According to DFT-PBEsol, La$_3$Cd$_2$Sn$_2$ [Immm, no. 71] has a ΔH$_f$ of -0.59 eV per atom.

According to r2SCAN+SOC, Rb$_2$LiIrBr$_6$ [P$\bar{3}$m1, no. 164] has a ΔH$_f$ of -1.45 eV per atom.

At the r2SCAN+rVV10 level, LuOAt [P4/nmm, no. 129] shows a ΔH$_f$ of -2.81 eV per atom.

According to DFT-r2SCAN, Mg2Mn12P7 [P-6] has a ΔH$_f$ of -0.55 eV per atom.

According to DFT-r2SCAN, Ca2Al2Te2S3 [P-3m1] has a ΔH$_f$ of -1.54 eV per atom.

According to DFT-r2SCAN, ScPt2Ga [Cmcm] has a ΔH$_f$ of -1.10 eV per atom.

According to DFT-r2SCAN, ordered InAl$_{0.5}$Ga$_{0.5}$BN$_3$ [P1, no. 1] has a ΔH$_f$ of -0.64 eV per atom.

At the r2SCAN+U level, potassium tetrafluoroferrate(III) [Pnma, no. 62] shows a ΔH$_f$ of -2.84 eV per atom.

According to DFT-r2SCAN, Mg$_5$Ag$_2$ [Ibam, no. 72] has a ΔH$_f$ of -0.11 eV per atom.

According to DFT-r2SCAN, CoTi$_2$WN$_5$ [P$\bar{1}$, no. 2] has a ΔH$_f$ of -0.94 eV per atom.

According to DFT-r2SCAN, YTi$_2$Al$_9$ [P$\bar{3}$m1, no. 164] has a ΔH$_f$ of -0.40 eV per atom.

According to r2SCAN+rVV10, LaCeCu2Bi2Sb2 [P4mm] has a ΔH$_f$ of -0.74 eV per atom.

At the DFT-r2SCAN level, UCo$_6$Ge$_6$ [P6/mmm, no. 191] shows a ΔH$_f$ of -0.10 eV per atom.

At the r2SCAN+rVV10 level, Pt$_2$RhTe$_6$ [C2/m, no. 12] shows a ΔH$_f$ of -0.40 eV per atom.

At the SG4 level, TaMoN$_2$ [P321, no. 150] shows a ΔH$_f$ of -0.81 eV per atom.

At the HSEsol level, Cu2HgSnTe2Se2 [#5] shows a ΔH$_f$ of -0.32 eV per atom.